DFT results

The (100) surface of Y5ScMg4 [P4/mmm] (ending in Sc0.5Mg1.5 (out of ScMg4) over 5 Y) was studied in r2SCAN, where its work function Φ equals 3.2 eV.
The (001) surface of ScCuIn2 [I4/mmm] was studied in r2SCAN+rVV10, where its work function Φ equals 4.2 eV.
Within HISS, the (10-10) surface plane of rhombohedral ZnPt4Hf2Mg [R-3m] (3.9 Å thin film) is found to have a work function Φ of 4.1 eV.
Within r2SCAN, the (100) surface plane of tetragonal YB2C2 [P4/mbm] (terminated by a half layer of Y over B) is found to have a work function Φ of 2.2 eV.
Within r2SCAN, the (111) surface plane of B2 CuPd (terminated by Cu over Pd) is found to have a work function Φ of 4.6 eV.
The (001) surface plane of tetragonal Ni8La16O33 [I-4] (terminated by O over 4 O) was studied in r2SCAN, where its work function Φ equals 4.0 eV.
Within r2SCAN, the (101) surface plane of orthorhombic In4IrBa [Pmma] (terminated by a half layer of In over Ba) is found to have a work function Φ of 3.3 eV.
The (0001) surface of Mn2S3 [R-3] (ending in half a plane of Mn over 3 S) was studied in r2SCAN, where its work function Φ equals 4.7 eV.
Within r2SCAN, the (110) surface plane of cubic perovskite YbCsF3 [Pm-3m] (terminated by CsYbF over 2 F) is found to have a work function Φ of 1.9 eV.
The (11-22) surface plane of six-layer hexagonal RuBaO3 was studied in r2SCAN, where its work function Φ equals 4.2 eV.
Within r2SCAN, the (001) surface plane of monoclinic Ta2Y5O12 [C2/m] (terminated by Y over 2 O) is found to have a work function Φ of 2.5 eV.
The (111) surface plane of cubic perovskite VBaO3 (terminated by BaO3 over V) was studied in r2SCAN, where its work function Φ equals 2.9 eV.